formula & space group & functional & remark & result \\
\hline
millerite (nickel(II) sulfide) & - & r2SCAN meta-GGA & - & net moment 0.00 μB/formula unit \\
GdNi & Cmcm, orthorhombic & rev-vdW-DF2 & in its own antiferromagnetic order & total spin moment per formula unit 0.00 μB \\